B$_3$AlP$_3$As (Pmm2, No. 25); DFT-HSE06; calculated E$_g$^dir: 0.816 eV
In$_2$C$_3$N$_6$ (C2/m, No. 12), [100] axis strained by +3%, remaining dimensions unchanged; GW (G₀W₀@r2SCAN); calculated E$_g$^dir: 3.085 eV
Cs2SiF6 (Fm-3m), +1% biaxial strain in the (111) plane; evGW0@PBEsol; calculated E$_g$^dir: 11.42 eV
GaAl3P2As2 (Amm2), -0.8% biaxial strain in the (010) plane; DFT-HSE06; calculated E$_g$^dir: 2.035 eV; strain energy E$_s$: 1.518 meV per atom; average in-plane stress (tensile positive): -1.411 GPa
RbRhO$_2$ (R$\bar{3}$m, No. 166); DFT-HSE06; calculated E$_g$^dir: 3.641 eV
B$_5$N$_2$P$_2$As (I$\bar{4}$m2, No. 119); DFT-HSE06; calculated E$_g$^dir: 1.104 eV
macedonite (lead(II) titanate), [110] axis strained by +1.5%, remaining dimensions unchanged; DD-RSH-CAM; calculated E$_g$^dir: 4.381 eV
ZrSn$_2$S$_4$Se$_2$ (Cm, No. 8), (010) in-plane biaxial strain of +1.5%; rVV10; calculated E$_g$^dir: 0.469 eV